Crystal; Space group; Case; Method; Result
Rb4GeBr6; R-3c, #167; -; r2SCAN+rVV10; "average Bader charge of Rb 0.84 e; average Bader charge of Ge 0.98 e; average Bader charge of Br -0.73 e"
Al12W(211) surface; Im-3, #204; half a layer of Al termination above Al; DFT-r2SCAN; γ_surf 1.29 J m-2
LaScHfPt2; I-4m2; -; DFT-r2SCAN; "C11 175 GPa; C12 75.5 GPa; C13 91.9 GPa; C33 149 GPa; C44 15.6 GPa; C66 41.4 GPa"
C13H12Cl2O5; P21, #4; -; DFT-HSE06; theoretical bandgap 3.83 eV